Computed values

[DFT-r2SCAN] monoclinic In₃SiF₇ in #8: Kurtz–Perry effective second-harmonic generation coefficient dKP = 8.17 pm/V, maximum second-order NLO coefficient d for co-polarized fundamental and SH waves = 13.3 pm/V, Miller's rule coefficient Δ = 0.350 pm/V
[DFT-r2SCAN] Zn3GaB6PO12 in R3m: Kurtz–Perry effective second-harmonic generation coefficient dKP = 0.65 pm/V, maximum second-order NLO coefficient d for co-polarized fundamental and SH waves = 0.99 pm/V, Miller's rule coefficient Δ = 0.042 pm/V